Calculated properties

Calculations on magnesium iridium antimonide (Mg₄Ir₇Sb₆) (Im3̄m, #229) with r2SCAN yield a plasma energy of 2.43 eV, a √⟨v_F²⟩ of 4.24 ×10⁵ m/s and a product of electrical resistivity ρ and carrier mean free path λ of 37.7 ×10⁻¹⁶ Ω m².
Calculations on strontium palladium indium antimonide (Sr₂Pd₄InSb₃) (P4̄m2, #115) with r2SCAN yield a plasma energy of 4.62 eV, a √⟨v_F²⟩ of 6.07 ×10⁵ m/s, a product of electrical resistivity ρ and carrier mean free path λ of 14.5 ×10⁻¹⁶ Ω m², a min. plasma freq. of 3.85 eV, a plasma frequency along the direction where it is highest of 4.96 eV and a resistivity × MFP along the best axis of 12.5 ×10⁻¹⁶ Ω m².
With r2SCAN, we obtain for the Ti-Nb compound Ti₈Nb (I4/mmm, #139) a plasma energy of 4.45 eV, a √⟨v_F²⟩ of 2.97 ×10⁵ m/s, a product of electrical resistivity ρ and carrier mean free path λ of 7.90 ×10⁻¹⁶ Ω m², a min. plasma freq. of 4.35 eV, a plasma frequency along the direction where it is highest of 4.64 eV and a resistivity × MFP along the best axis of 7.11 ×10⁻¹⁶ Ω m².
Calculations on cobalt palladium arsenide (Co₂Pd₄As₃) (Amm2, #38) with r2SCAN yield a plasma energy of 3.23 eV, a √⟨v_F²⟩ of 4.21 ×10⁵ m/s, a product of electrical resistivity ρ and carrier mean free path λ of 21.3 ×10⁻¹⁶ Ω m², a min. plasma freq. of 2.32 eV, a plasma frequency along the direction where it is highest of 3.75 eV and a resistivity × MFP along the best axis of 15.4 ×10⁻¹⁶ Ω m².
Calculations on the Cr-Cu-Au compound CrCuAu₆ (P4/mmm, #123) with r2SCAN yield a plasma energy of 5.62 eV, a √⟨v_F²⟩ of 8.52 ×10⁵ m/s, a product of electrical resistivity ρ and carrier mean free path λ of 14.3 ×10⁻¹⁶ Ω m², a min. plasma freq. of 5.32 eV, a plasma frequency along the direction where it is highest of 5.76 eV and a resistivity × MFP along the best axis of 14.0 ×10⁻¹⁶ Ω m².
With r2SCAN, we obtain for the Mg-Ag-Al compound Mg₄Ag₅Al (P4/mmm, #123) a plasma energy of 7.39 eV, a √⟨v_F²⟩ of 12.2 ×10⁵ m/s, a product of electrical resistivity ρ and carrier mean free path λ of 11.4 ×10⁻¹⁶ Ω m², a min. plasma freq. of 7.12 eV, a plasma frequency along the direction where it is highest of 7.53 eV and a resistivity × MFP along the best axis of 10.6 ×10⁻¹⁶ Ω m².
Calculations on bismuth antimonide (BiSb₁₁) (Cm, #8) with r2SCAN+rVV10 yield a plasma energy of 1.81 eV, a √⟨v_F²⟩ of 7.32 ×10⁵ m/s, a product of electrical resistivity ρ and carrier mean free path λ of 117 ×10⁻¹⁶ Ω m², a min. plasma freq. of 1.69 eV, a plasma frequency along the direction where it is highest of 1.88 eV and a resistivity × MFP along the best axis of 113 ×10⁻¹⁶ Ω m².
With r2SCAN, we obtain for the Tm-Cu-Al compound TmCuAl (P6̄2m, #189) a plasma energy of 4.16 eV, a √⟨v_F²⟩ of 4.60 ×10⁵ m/s, a product of electrical resistivity ρ and carrier mean free path λ of 13.8 ×10⁻¹⁶ Ω m², a min. plasma freq. of 3.83 eV, a plasma frequency along the direction where it is highest of 4.77 eV and a resistivity × MFP along the best axis of 10.8 ×10⁻¹⁶ Ω m².
Calculations on the Mg-Pd-Bi compound Mg₄Pd₅Bi₄ (R3m, #160) with r2SCAN yield a plasma energy of 4.50 eV, a √⟨v_F²⟩ of 6.99 ×10⁵ m/s, a product of electrical resistivity ρ and carrier mean free path λ of 17.6 ×10⁻¹⁶ Ω m², a min. plasma freq. of 3.49 eV, a plasma frequency along the direction where it is highest of 4.93 eV and a resistivity × MFP along the best axis of 14.8 ×10⁻¹⁶ Ω m².
Calculations on silver indium fluoride (Ag₂InF₆) (P2₁/c, #14) with r2SCAN yield a plasma energy of 0.68 eV, a √⟨v_F²⟩ of 1.18 ×10⁵ m/s, a product of electrical resistivity ρ and carrier mean free path λ of 133 ×10⁻¹⁶ Ω m², a min. plasma freq. of 0.19 eV, a plasma frequency along the direction where it is highest of 1.02 eV and a resistivity × MFP along the best axis of 62.7 ×10⁻¹⁶ Ω m².
With r2SCAN, we obtain for LaFeGeSi (P2₁/m, #11) a plasma energy of 1.94 eV, a √⟨v_F²⟩ of 2.76 ×10⁵ m/s, a product of electrical resistivity ρ and carrier mean free path λ of 39.2 ×10⁻¹⁶ Ω m², a min. plasma freq. of 1.68 eV, a plasma frequency along the direction where it is highest of 2.21 eV and a resistivity × MFP along the best axis of 31.7 ×10⁻¹⁶ Ω m².
Calculations on nickel palladium arsenide (NiPd₂As₂) (Ibam, #72) with r2SCAN yield a plasma energy of 4.52 eV, a √⟨v_F²⟩ of 5.55 ×10⁵ m/s, a product of electrical resistivity ρ and carrier mean free path λ of 14.6 ×10⁻¹⁶ Ω m², a min. plasma freq. of 3.64 eV, a plasma frequency along the direction where it is highest of 5.39 eV and a resistivity × MFP along the best axis of 10.6 ×10⁻¹⁶ Ω m².
With r2SCAN, we obtain for the Mn-Ni-Rh compound Mn₅NiRh₄ (P4/mmm, #123) a plasma energy of 4.50 eV, a √⟨v_F²⟩ of 4.06 ×10⁵ m/s, a product of electrical resistivity ρ and carrier mean free path λ of 11.8 ×10⁻¹⁶ Ω m², a min. plasma freq. of 4.22 eV, a plasma frequency along the direction where it is highest of 4.63 eV and a resistivity × MFP along the best axis of 10.8 ×10⁻¹⁶ Ω m².
With r2SCAN+rVV10, we obtain for nickel cobalt telluride (NiCo₂Te₆) (P3̄1m, #162) a plasma energy of 4.38 eV, a √⟨v_F²⟩ of 6.64 ×10⁵ m/s, a product of electrical resistivity ρ and carrier mean free path λ of 18.1 ×10⁻¹⁶ Ω m², a min. plasma freq. of 3.32 eV, a plasma frequency along the direction where it is highest of 4.82 eV and a resistivity × MFP along the best axis of 14.9 ×10⁻¹⁶ Ω m².
Calculations on Zr₂CN (R3̄m, #166) with r2SCAN yield a plasma energy of 6.46 eV, a √⟨v_F²⟩ of 8.97 ×10⁵ m/s, a product of electrical resistivity ρ and carrier mean free path λ of 10.9 ×10⁻¹⁶ Ω m², a min. plasma freq. of 6.36 eV, a plasma frequency along the direction where it is highest of 6.52 eV and a resistivity × MFP along the best axis of 10.8 ×10⁻¹⁶ Ω m².
With r2SCAN, we obtain for the La-Mg-Ag compound LaMg₉Ag₂ (I4₁/amd, #141) a plasma energy of 3.15 eV, a √⟨v_F²⟩ of 4.50 ×10⁵ m/s, a product of electrical resistivity ρ and carrier mean free path λ of 25.2 ×10⁻¹⁶ Ω m², a min. plasma freq. of 2.82 eV, a plasma frequency along the direction where it is highest of 3.31 eV and a resistivity × MFP along the best axis of 23.0 ×10⁻¹⁶ Ω m².
Calculations on the Y-Mg-Pd-Ga compound YMgPdGa (F4̄3m, #216) with r2SCAN yield a plasma energy of 5.67 eV, a √⟨v_F²⟩ of 6.84 ×10⁵ m/s and a product of electrical resistivity ρ and carrier mean free path λ of 11.5 ×10⁻¹⁶ Ω m².
With r2SCAN, we obtain for the Mg-Al compound MgAl (I4₁/a, #88) a plasma energy of 4.85 eV, a √⟨v_F²⟩ of 6.99 ×10⁵ m/s, a product of electrical resistivity ρ and carrier mean free path λ of 15.8 ×10⁻¹⁶ Ω m², a min. plasma freq. of 4.24 eV, a plasma frequency along the direction where it is highest of 5.13 eV and a resistivity × MFP along the best axis of 14.5 ×10⁻¹⁶ Ω m².
Calculations on the La-Pt-Au compound LaPt₄Au (F4̄3m, #216) with r2SCAN yield a plasma energy of 4.98 eV, a √⟨v_F²⟩ of 5.96 ×10⁵ m/s and a product of electrical resistivity ρ and carrier mean free path λ of 12.3 ×10⁻¹⁶ Ω m².
With r2SCAN+rVV10, we obtain for gold rhodium telluride (AuRhTe₄) (C2/m, #12) a plasma energy of 3.88 eV, a √⟨v_F²⟩ of 6.69 ×10⁵ m/s, a product of electrical resistivity ρ and carrier mean free path λ of 23.9 ×10⁻¹⁶ Ω m², a min. plasma freq. of 2.20 eV, a plasma frequency along the direction where it is highest of 4.62 eV and a resistivity × MFP along the best axis of 17.3 ×10⁻¹⁶ Ω m².